DFT-r2SCAN gives Y2Mg3Pd2 [C2/m] a σ_abs/V for a small spherical nanoparticle in water at λ = 400–700 nm of 30 μm²/μm³ and a σ_abs/V for a small spherical nanoparticle in water at λ = 700–1350 nm of 4.4 μm²/μm³.

DFT-r2SCAN gives Al₄CdAs₄S [No. 160] (remark: signs depend on the cell's orientation) a Pockels coefficient r33 of 1.54 pm/V, a Pockels coefficient r22 of -1.04 pm/V, a Pockels coefficient r51 of -0.97 pm/V and a Pockels coefficient r13 of -0.85 pm/V.